First-principles data

Within PET-OMAD-S (machine-learned potential), BiInS3 [P21/m] is found to have a mean atomic volume of 24.6 Å^3/atom.

MgGeP2 [I-42d] was studied in r²SCAN, where its mean atomic volume equals 22.0 Å^3/atom.

BaLu2O4 [Cmcm] was studied in r²SCAN, where its mean atomic volume equals 15.0 Å^3/atom.

Rb2SnTe5 [I4/mcm] was studied in r2SCAN+rVV10, where its mean atomic volume equals 36.5 Å^3/atom.